First-principles data

Compound & Space group & System & Theory & Result & measured \\
\hline
sulfur(VI) oxide (SO3) & P2$_{1}$/c & - & r2SCAN+rVV10 & isochoric heat capacity (50 K) 13.2 J/(mol K); isochoric heat capacity (100 K) 26.0 J/(mol K); isochoric heat capacity (200 K) 47.2 J/(mol K); isochoric heat capacity (298 K) 61.6 J/(mol K); isochoric heat capacity (600 K) 83.2 J/(mol K); isochoric heat capacity (1000 K) 92.4 J/(mol K) & - \\
GaCrSnO$_{6}$ & P4$_{2}$nm & - & r2SCAN+U & vibrational entropy (50 K) 6.3 J/(mol K); vibrational entropy (100 K) 30.6 J/(mol K); vibrational entropy (200 K) 92.7 J/(mol K); vibrational entropy (298 K) 151.2 J/(mol K); vibrational entropy (600 K) 283.5 J/(mol K); vibrational entropy (1000 K) 392.4 J/(mol K) & - \\
TaNi$_{2}$In & Fm-3m & - & PBEsol & lowest optical phonon at the zone centre (negative if imaginary) 141.3 cm⁻¹; mean linear thermal expansion coefficient at 300 K 11.67 10⁻⁶/K; mean Grüneisen parameter at 300 K 2.412; heat capacity at constant pressure at 300 K 99.72 J/(mol K); entropy at 298.15 K 151.32 J/(mol K) & - \\
β′-TaRu & - & -0.5% (100) biaxial strain & PBEsol+DMFT & electronic heat capacity coefficient γ 4.972 mJ/(mol K²) & - \\
VMo$_{4}$Si$_{3}$ & I4/mcm & - & r2SCAN & energy above hull 0.0 meV/atom; cohesive energy 5.63 eV/atom; states at Fermi level 0.54 per eV per atom; unenhanced Sommerfeld coefficient 10.08 mJ/(mol K²); density 7.76 g/cm³ & - \\
YAgO$_{2}$ & P6$_{3}$/mmc & - & r2SCAN, quasi-harmonic to first order, at constant pressure, with the electrons' part, if any & heat capacity at constant pressure at 300 K by r2SCAN 83.6 J/(mol K) & - \\
AgZnNiF6 & C2/c & - & r2SCAN+U & isochoric heat capacity (50 K) 39.6 J/(mol K); isochoric heat capacity (100 K) 98.1 J/(mol K); isochoric heat capacity (200 K) 167.4 J/(mol K); isochoric heat capacity (298 K) 194.4 J/(mol K); isochoric heat capacity (600 K) 216.0 J/(mol K); isochoric heat capacity (1000 K) 221.4 J/(mol K) & - \\
Fe$_{3}$Rh$_{4}$Pt & Pmma & - & r2SCAN & energy above hull 88 meV/atom; cohesive energy 5.31 eV/atom; states at Fermi level 0.76 per eV per atom; unenhanced Sommerfeld coefficient 14.24 mJ/(mol K²); density 11.86 g/cm³; formation energy with spin-orbit coupling -0.135 eV/atom & - \\
zinc orthoarsenite (Zn3As2O6) & Pbam & - & r2SCAN & vibrational entropy (50 K) 29 J/(mol K); vibrational entropy (100 K) 82 J/(mol K); vibrational entropy (200 K) 180 J/(mol K); vibrational entropy (298 K) 258 J/(mol K); vibrational entropy (600 K) 425 J/(mol K); vibrational entropy (1000 K) 558 J/(mol K) & - \\
SrScPt$_{2}$Ga & I-4m2 & - & r2SCAN & energy above hull 38 meV/atom; cohesive energy 5.05 eV/atom; states at Fermi level 0.56 per eV per atom; unenhanced Sommerfeld coefficient 6.65 mJ/(mol K²); density 9.26 g/cm³; formation energy with spin-orbit coupling -1.028 eV/atom & - \\
LaYFe$_{2}$C$_{4}$ & P1 & 1/1 superlattice & PBEsol+DMFT & electronic heat capacity coefficient γ 20.736 mJ/(mol K²) & - \\
CrNi3 & I4/mmm & - & r2SCAN & energy above hull 20 meV/atom; cohesive energy 4.34 eV/atom; states at Fermi level 1.00 per eV per atom; unenhanced Sommerfeld coefficient 9.44 mJ/(mol K²); density 8.67 g/cm³ & - \\
TaNbWMo & P4mm & - & PBEsol+DMFT & electronic heat capacity coefficient γ 5.448 mJ/(mol K²) & - \\
YTiC & P4/nmm & on the lattice of YTiO & PBEsol+DMFT & electronic heat capacity coefficient γ 6.552 mJ/(mol K²) & - \\
LaCrO3 & R-3c & - & r2SCAN+U & isochoric heat capacity (50 K) 15.5 J/(mol K); isochoric heat capacity (100 K) 41.0 J/(mol K); isochoric heat capacity (200 K) 78.5 J/(mol K); isochoric heat capacity (298 K) 97.5 J/(mol K); isochoric heat capacity (600 K) 116.5 J/(mol K); isochoric heat capacity (1000 K) 121.5 J/(mol K) & LaCrO3 (Pnma): heat capacity 110.53 J/(mol K) (300 K) \\
Bi$_{6}$Hf$_{9}$Te$_{16}$ & P-1 & element: Bi & r2SCAN+rVV10, harmonic & ratio of the lowest phonon gap's upper edge to its lower (1 if there is no gap) by r2SCAN 1; zero-point energy by r2SCAN 19.4 meV per atom; vibrational entropy at 298 K by r2SCAN 1417 J/(mol K); mean frequency of Bi's vibrations by r2SCAN 70 cm⁻¹; mean force constant of Bi by r2SCAN 78 N/m & - \\